First-principles data

According to DFT (r2SCAN), Mg$_7$P$_3$ (space group P6$_3$mc) has a unit cell volume of 392.7 Å³ and a number of formula units Z of 2.

At the PBE+U level, MnB$_2$O$_4$ (space group C2/c) shows a cell volume (28 atoms) of 244.4 Å³.

At the SevenNet-0 (machine-learned potential) level, SrLuAgSSe$_2$ (space group Cmcm) shows a conventional cell volume of 583.9 Å³ and a number of atoms in the cell of 24.

According to optB88-vdW, Ge$_8$SSe$_3$Te$_4$ (space group C2/m) has a cell volume of 821.3 Å³ and a number of formula units Z of 2.

At the DFT (r2SCAN) level, CaFeZn$_2$H$_8$ (space group P$\bar{3}$) shows a unit cell volume (12 atoms) of 99.48 Å³.

According to DFT (r2SCAN), FeIr$_4$ (space group I4/m) has a unit cell volume of 138.5 Å³ and a number of formula units Z of 2.

At the DFT (r2SCAN) level, Rh5Ir4Zn (space group P4/mmm) shows a cell volume of 138.6 Å³ and a number of formula units Z of 1.

According to WC, MoRu$_5$ (space group P$\bar{6}$2m) has a unit-cell volume of 82.26 Å³, a number of atoms in the cell of 6 and a volume per atom of 13.71 Å³.

According to DFT-PBEsol, Ta$_3$Pd (space group Cmmm) has a unit cell volume (Z = 2) of 134.1 Å³ and a volume per atom of 16.76 Å³.

At the DFT-PBEsol level, MgGeAs$_2$ (space group I$\bar{4}$2d) shows a conventional cell volume (Z = 4) of 394.5 Å³.

At the optB88-vdW level, TaSi$_5$C$_2$Ge$_4$ (space group Pm) shows a volume of the unit cell of 203.6 Å³ and a number of formula units Z of 1.

At the r²SCAN+rVV10 level, Ba$_3$Pd$_2$P$_2$ (space group Immm) shows a unit cell volume of 383.2 Å³ and a number of atoms in the cell of 14.

According to DFT (r2SCAN), Rb$_5$K$_3$Th$_2$Se$_8$ (space group P1) has a unit cell volume of 711.5 Å³, a number of formula units Z of 1 and a volume per atom of 39.53 Å³.

According to DFT (r2SCAN), AuIn (space group P6$_3$/mmc) has a cell volume of 89.36 Å³ and a number of formula units Z of 2.

According to r²SCAN+rVV10, K$_3$BSe$_3$ (space group P2$_1$/m) has a unit cell volume (14 atoms) of 406.4 Å³.

At the CHGNet 0.3.0+D3(BJ) (machine-learned potential) level, MoSSe (space group Pnma) shows a conventional cell volume of 222.1 Å³, a number of atoms in the cell of 12 and a volume per atom of 18.51 Å³.